First-principles data

r2SCAN meta-GGA predicts that tetragonal Hg2BaO2Cl2 (space group P4/mbm, No. 127) (temperature: 300 K) has an ω at 50% κph accumulation of 25 cm-1 and an ω at 90% κph accumulation of 97 cm-1.
r2SCAN meta-GGA gives tetragonal SnSrLiN (space group I4mm, No. 107) a calculated electronic band gap of 0.00 eV.
r2SCAN+rVV10 with HSE06 band edges gives a tin dopant on an indium site (Sn_In) in orthorhombic In2Sr3P4 (space group Pnnm, No. 58) (growth conditions most conducive to defect formation) (remark: further charges may be stable) a charge-state +1 formation energy (EF at the VB maximum) of -0.40 eV and a charge-state -1 formation energy (EF at the VB maximum) of 2.40 eV.
r2SCAN+U predicts that coffinite (USiO4) has a net spin moment of 0.00 μB/atom.
r2SCAN with HSE06 band edges predicts that a crystalline OsTc gate electrode on a-HfO2, interfacial oxygen 7 nm⁻² (remark: a learned potential made the glass; doubtful) has a p-type SBH of 2.47 eV.
r2SCAN meta-GGA predicts that monoclinic MgSc5 (space group Cm, No. 8) has a second-order elastic constant C44 of 27.0 GPa, a second-order elastic constant C55 of 34.2 GPa, a second-order elastic constant C66 of 28.3 GPa, a second-order elastic constant C15 of -8.2 GPa, a second-order elastic constant C25 of 10.4 GPa and a second-order elastic constant C35 of 1.6 GPa.
PET-OMat-S (machine-learned potential) predicts that tetragonal ZnCd4S4Te (space group I-4m2, No. 119) has a heat of formation of -0.61 eV atom⁻¹.
r2SCAN+rVV10 shifted to the HSE06 gap predicts that monoclinic PuPb3Na2S6 (space group C2/m, No. 12) has a calculated absorption threshold measured from the band-gap energy of 0.21 eV, an E_onset (direct absorption, α = 10/μm) of 2.03 eV, a direct absorption coefficient at 589 nm of 11 per μm and an ideal PCE at 0.5 μm absorber thickness (direct transitions only) of 26.7 %.
r2SCAN meta-GGA predicts that rhombohedral HfSrP2 (space group R-3m, No. 166) (remark: doubtful) has a phonon-limited basal-plane resistivity at room temperature of 60.29 μΩ·cm, a phonon-induced electrical resistivity in the c direction at room temperature of 85.03 μΩ·cm, a total EPC strength λ of 0.162 and a mean free path of electrons at room temperature of 14.04 nm.
r2SCAN meta-GGA predicts that orthorhombic MoW2Ti3B4 (space group Amm2, No. 38) has a Vzz at the W nucleus of -5.93 ×10²¹ V/m², a (Vxx − Vyy)/Vzz at the W site of 0.94, a Vzz at the Mo nucleus of 2.30 ×10²¹ V/m², a (Vxx − Vyy)/Vzz at the Mo site of 0.53, an absolute value of the nuclear quadrupole coupling constant of molybdenum of 1.23 MHz and a position of the highest-frequency peak in the molybdenum NQR spectrum of 0.351 MHz.
the study of a defect (r2SCAN, along one configuration coordinate) predicts that a platinum dopant on an aluminum site (Pt_Al) in tetragonal Al2CS (space group I-42d, No. 122) has a defect luminescence FWHM at room temperature of 0.51 eV and a Huang–Rhys parameter S of the defect center of 4.7.
r2SCAN+rVV10 gives Ca7LaN3 (space group P3m1) (remark: metallic, and in good metals electrons carry most of the heat) a Pugh's ratio B/G of 3.07, a longitudinal acoustic velocity of 4.47 km/s, a shear wave velocity of 2.13 km/s, a Debye velocity of 2.40 km/s, a Debye temperature (ΘD) of 239 K and a glass limit of κ_lat of 0.55 W/mK.
r2SCAN+U predicts that monoclinic Pu2HCl3 (space group C2/m, No. 12) has a Pu spin moment magnitude (with SOC) of 4.66 Bohr magnetons.
HSE06 hybrid DFT predicts that a (1 0 0)-oriented tetragonal InPt2La2 surface (space group P4/mbm, No. 127) (3.9 Å thick film) (remark: doubtful) has a mean density of states in a window of roughly ±0.2 eV centred on EF of 0.633 states/eV per atom.
r2SCAN meta-GGA predicts that tetragonal ZnAuRhZr (space group I-4m2, No. 119) has a free-carrier plasma energy without interband screening of 1.92 eV, a minimum Drude plasma frequency over polarization directions of 1.71 eV, an energy of the lowest plasmon mode of 13.00 eV, a solar-weighted absorptance of an optically thick sample of 45 %, a visible light transmittance of a 10 nm film of 18 % and a spectral width of the hyperbolic regime of 0.00 eV.
r2SCAN+rVV10 gives monoclinic ThCs2Te3 (space group C2/m, No. 12) a CBM effective mass of 1.20 m₀.
PBEsol+D3 gives the neutral fluorine interstitial (F_i) in monoclinic K4H2ClBr (space group P2/m, No. 10) (supercell size: 32 atoms) a calculated widest DOS gap near the Fermi level EF of 2.455 eV and a calculated occupied-unoccupied gap of 0.665 eV.
r2SCAN meta-GGA predicts that the 193Ir Mössbauer spectrum of ZrTi3Ir4 (space group P4/mmm) has a δ(Ir) relative to metallic Ir of 1.24 mm/s.
r2SCAN meta-GGA predicts that K2Ag2ThTe4 (space group C2/m) has a r²SCAN energy gap without spin-orbit interaction of 0.91 eV.
HSE06 hybrid DFT gives HfZrSnC (space group P-6m2) a heat of formation of -0.90 eV atom⁻¹.
r2SCAN meta-GGA predicts that tetragonal Mo3VNb2 (space group P4/mmm, No. 123) (remark: metallic, and in good metals electrons carry most of the heat) has a Pugh's ratio B/G of 3.40, a longitudinal acoustic velocity of 5.89 km/s, a shear wave velocity of 2.71 km/s, a Debye velocity of 3.05 km/s, a Debye temperature (ΘD) of 361 K and a glass limit of κ_lat of 1.0 W/mK.
r2SCAN+rVV10 predicts that MgGaAlTe4 (space group I-4) (at 300 K) has a lattice thermal conductivity κL in the a direction of 4.3 W/mK, a LTC along the b-axis of 4.3 W/mK and a κL,c of 5.7 W/mK.
r2SCAN meta-GGA gives L12 Pt3Lu (space group Pm-3m, No. 221) a perceptual lightness L* of 79, a CIE 1976 a* coordinate of -4, a b* value of -9 and a metric chroma C*ab of 10.
r2SCAN meta-GGA predicts that tetragonal Pt2RhCr (space group I-4m2, No. 119) has a minimum Cr–Pt interatomic distance of 2.72 Å and a minimum Rh–Pt interatomic distance of 2.72 Å.
r2SCAN meta-GGA predicts that a zinc dopant on a rhodium site (Zn_Rh) in orthorhombic NiPdRhZr (space group Pmmm, No. 47) (1 out of 8) (remark: doubtful) has a cell spin magnetic moment of 1.01 Bohr magnetons.
r2SCAN meta-GGA gives rhombohedral Cu2S (space group R-3m, No. 166) a minimum Cu–S interatomic distance of 2.18 Å.
r2SCAN+U predicts that monoclinic RbVF4·2H2O (space group C2/c, No. 15) (temperature: 300 K) has a third- to second-order force ratio F3/F2 in percent at classical thermal displacements of 22.
r2SCAN+rVV10 with HSE06 band edges gives the hydrogen interstitial (H_i) in monoclinic Ag3SbSe2S2 (space group C2, No. 5) an unpaired-spin count for q = +1 of 0.00, an unpaired-spin count for q = 0 of 1 and an unpaired-spin count for q = -1 of 0.00.
HSE06 hybrid DFT gives Zr2Ir (space group I4/mcm) (+1.5% shear strain between [100] and [001]) a mean density of states in a window of roughly ±0.2 eV centred on EF of 0.699 states/eV per atom, a ΔE vs. the undeformed cell of 0.696 meV/atom and a stress in shear of 0.736 GPa.
r2SCAN+rVV10 gives triclinic C14H18CoN12O8 (space group P-1, No. 2) a calculated electronic band gap of 1.48 eV.
HSE06 hybrid DFT gives cubic Laves phase Cr2Ti ((001) biaxial strain, ε∥ = +3%, ε⊥ = 0) a mean density of states in a window of roughly ±0.2 eV centred on EF of 0.344 states/eV per atom, a ΔE vs. the undeformed cell of 33.63 meV/atom and an average in-plane stress (σxx + σyy)/2 (tensile > 0) of 13.04 GPa.
r2SCAN+rVV10 gives monoclinic Sn2Ba2Sb3 (space group C2/m, No. 12) a DOS-weighted average of E − EF over occupied Sb 5s states of -9.32 eV, a 5p orbital population per Sb atom (occupied states) of 3.9 and a DOS-weighted average of E − EF over occupied Sb 5p states of -2.60 eV.